Calculated properties

r2SCAN+rVV10 run on AlSb(111)B/Sb2Te3(0001) interface finished: interface separation energy = 0.42 J/m², minimum distance across the interface d_min = 2.68 Å